Calculated properties

Compound	Symmetry	Method	Remark	Result
ordered In₀.₇₅Ga₀.₂₅P₀.₅As₀.₅	Pm, monoclinic	PET-OMat-S (machine-learned potential)	-	unit-cell volume (8 atoms) 212.7 Å³
HgBiAs	P3m1	DFT-PBEsol	-	volume of the unit cell 79.28 Å³; number of formula units Z 1
LuClBr₂	C2/m, monoclinic	optB88-vdW	-	unit cell volume (16 atoms) 484.7 Å³
arsenolite (As4O6)	Fd-3m	r2SCAN+D4	-	unit-cell volume 1326 Å³; number of atoms in the cell 80
Cu₃AuAl₄O₈	R-3m, rhombohedral	DFT (r2SCAN)	-	volume of the unit cell (hexagonal axes, 48 atoms) 488.2 Å³
MgPbBeSnTe₄	P2/m, monoclinic	DFT-PBEsol	-	cell volume 216.1 Å³; number of atoms in the cell 8
Y2Zn3	Cmcm	DFT (r2SCAN)	-	unit cell volume 428.5 Å³; number of atoms in the cell 20; volume per atom 21.43 Å³
Sc₂RuTl	P4/mmm, tetragonal	r2SCAN+rVV10	-	cell volume V (Z = 1) 77.60 Å³
ZrCo6Si2Ge4	P-6m2	DFT (LDA)	-	conventional cell volume (13 atoms) 157.0 Å³
EuCo₃Sn₂	P6/mmm, hexagonal	PBE+U	-	volume of the unit cell 328.3 Å³; number of formula units Z 3
LN-type ZnSnO₃	-	rigid-ion Morse (force field)	-	unit cell volume (hexagonal axes) 330.9 Å³; number of formula units Z 6
Ga₂AlAs₃	P3m1, trigonal	DFT (r2SCAN)	-	cell volume V (Z = 2) 273.6 Å³
AgIn3As2Se2	P-4m2	HSE06+D3	-	unit cell volume (Z = 1) 217.1 Å³
La₂Zn₃Al₆	P-62m, hexagonal	r2SCAN+SOC	-	volume of the unit cell 222.0 Å³; number of atoms in the cell 11; volume per atom 20.18 Å³
BaSrCu₂TeSeF₂	P4/nmm, tetragonal	hybrid DFT (HSE06)	-	unit cell volume 333.6 Å³; number of formula units Z 2
LiMgRhH6	F-43m	DFT (r2SCAN)	-	unit cell volume 284.2 Å³; number of atoms in the cell 36
MgZn₅STe₄Se	Pm, monoclinic	SevenNet-l3i5+D3(BJ) (machine-learned potential)	-	cell volume (12 atoms) 316.9 Å³; volume per atom 26.41 Å³
InBNSb	Cm, monoclinic	vdW-DF-cx	-	unit cell volume (16 atoms) 270.1 Å³; volume per atom 16.88 Å³
cuprostibite (Cu₂Sb)	-	DFT-PBE	-	volume of the conventional unit cell (6 atoms) 99.96 Å³; volume per atom 16.66 Å³
VInF₃	Pm-3m, cubic	PBEsol+U	-	volume of the conventional unit cell (Z = 1) 72.68 Å³; volume per atom 14.54 Å³
TiMo	Cmmm	DFT-PBEsol	-	volume of the conventional unit cell 61.56 Å³; number of atoms in the cell 4
Sn₂HfRuO₆	C2/m, monoclinic	SevenNet-l3i5 (machine-learned potential)	-	unit cell volume (20 atoms) 261.2 Å³; volume per atom 13.06 Å³
ordered Cd₀.₅Mg₀.₅Te	R3m, rhombohedral	PET-OMAD-S (machine-learned potential)	-	unit cell volume (hexagonal axes, 12 atoms) 405.3 Å³; volume per atom 33.77 Å³
Ag₂SiSe₃	Imm2, orthorhombic	hybrid DFT (HSE06)	-	conventional cell volume 299.1 Å³; number of formula units Z 2; volume per atom 24.92 Å³
BaHCl	P4/nmm, tetragonal	PET-OMAD-S (machine-learned potential)	-	unit-cell volume 134.2 Å³; number of formula units Z 2
HfCoSn	P-62m	PET-OMat-S (machine-learned potential)	-	unit cell volume 156.4 Å³; number of atoms in the cell 9
La7YSc8O24	Cm	hybrid DFT (HSE06)	-	unit cell volume 1050 Å³; number of atoms in the cell 80
Ac₂HAsO₂	Imm2, orthorhombic	DFT (r2SCAN)	-	unit cell volume (12 atoms) 240.1 Å³
VTaO4	F222	PET-OMat-S (machine-learned potential)	not the ground state	unit cell volume 306.8 Å³; number of formula units Z 4
NbRu	P4/nmm, tetragonal	MS-B86bl	-	volume of the conventional unit cell 63.61 Å³; number of atoms in the cell 4
PbCdSn₂Te₂Se₂	Pmmm, orthorhombic	DFT-PBEsol	-	unit cell volume 226.6 Å³; number of formula units Z 1
TiMoGe₄	F222, orthorhombic	hybrid DFT (HSE06)	-	cell volume 368.0 Å³; number of atoms in the cell 24